Simulation summary

Calculations on triclinic C11H7O3Re (P-1) with r²SCAN+rVV10 yield an effective mass of electrons at an angle of 4° to the crystallographic a axis of 5.8 m0, an electron effective mass at 5° from the normal to the ac plane of 7.5 m0 and an effective mass of electrons at an angle of 4° to the normal of the ab plane of 36 m0.
With PBEsol+SOC, we obtain for cubic FeRuBa2S6 (Fm-3m) a magnetization M of 0.55 μB/atom.